Calculated properties

Compound; Space group; Functional; Computed onset–gap separation (E_onset − E_gap) [eV]; Energy at which direct absorption first reaches 10 per micrometre [eV]; Coefficient of direct absorption for 589 nm light [per μm]; Photovoltaic efficiency limit of a 0.5 μm film from direct optical transitions [%]
Hg2MgSe3; Imm2, no. 44; r2SCAN+rVV10 shifted to the HSE06 gap; 0.07; 2.31; 8.5; 29.1